At the HSE06 level, orthorhombic Mg2NiO4 (space group Imma) shows a high-frequency dielectric constant ε∞ of 4.93, a real part of the refractive index of 2.22, an optical birefringence of 0.645, a sub-gap reflectivity R of 0.144 and an αe of 9.50 Å³ per formula unit.
At the r2SCAN+rVV10 level, monoclinic Sr2GeAsP (space group P21/m) shows a nearest-neighbour bond length d(Ge–As) of 2.42 Å, a nearest-neighbour bond length d(Ge–P) of 2.44 Å, a nearest-neighbour bond length d(Sr–P) of 3.09 Å and a nearest-neighbour bond length d(Sr–Ge) of 3.14 Å.